compound	symmetry	system	theory	bulk modulus [GPa]	experiment
Li7 Mg1	P-6m2, hexagonal	-	PBE	17	-
RhPtBi4	Cm	-	r2SCAN	40	-
VMo2B6	R-3m	-	PET-OMAD-S (machine-learned potential)	246	-
TiNbSiGe	Cmm2	-	PBEsol	151	-
Na1 S2 Zr1	P63/mmc, hexagonal	-	r2SCAN	65	-
D022 TaNi3	-	-	r2SCAN	244	-
N1 Ti1 W1	P4/nmm, tetragonal	-	PET-MAD-S 1.6 (machine-learned potential)	218	-
NaCl-type TbS	-	-	r2SCAN	104	-
Co6 Ta1 Ti1	P-6m2, hexagonal	-	PBEsol	256	-
Li1 Nb1 O3	P63, hexagonal	-	PBEsol	142	Li1 Nb1 O3 (R3c): bulk modulus 112 GPa
Co3 Fe1 H4 O8	Cm, monoclinic	-	r2SCAN	183	-
wurtzite GaN	P63mc, hexagonal	-	PBEsol	190	bulk modulus 195 GPa (wurtzite)
K1 Pb2 Tm1	P4/mmm, tetragonal	non-spin-polarized	r2SCAN	33	-
w-BN	P63mc	-1.2% biaxial strain in the (10-10) plane	PBEsol	417	unstrained BN (wurtzite, P63mc): bulk modulus 400 GPa (300 K)
Be1 Sc1 Si2	P4/nmm, tetragonal	-	PBE	97	-
ZrSiO	P4/nmm	-	PBEsol	186	-